Computed values

Formula	Symmetry	Case	Method	Mean fractional linewidth ⟨Γ/ω⟩ at room temperature from the phonon BTE (r2SCAN+U, one element assigned a different mass) [%]	Relative coherence contribution to the lattice thermal conductivity at room temperature (BTE, r2SCAN+U, mass of one element modified) [%]	Proportion of heat-carrying phonon scattering caused by 4-phonon interactions at room temperature (Peierls-Boltzmann equation, r2SCAN with a Hubbard U correction, one element assigned a different mass) [%]	Mean free path above which phonons carry half of the heat at room temperature (Boltzmann transport equation, r²SCAN+U, altered mass for one element) [nm]
KNaMnO2	C2/m, no. 12	temperature: 300, mass of: K, mass: 120.0	Boltzmann equation in r2SCAN+U, with K's mass set to 120	3.07	6.13	13.4	10.6